Simulation summary

Formula & Space group & Case & Method & Remark & Highest zone-center phonon frequency [cm-1] \\
\hline
CrB-type niobium monoboride & - & under uniaxial strain of -0.5% in the [010] direction & SevenNet-0 (machine-learned potential) & without LO-TO splitting & 587 \\
CuNiAl$_2$ & Fm$\bar{3}$m & - & PET-OMAD-S (machine-learned potential) & without LO-TO splitting & 306 \\
Ta3NbC4 & Pm-3m & - & DFT-r2SCAN & without LO-TO splitting & 604 \\
ZrCoAs & F$\bar{4}$3m & - & DFT-PBEsol & without LO-TO splitting & 258 \\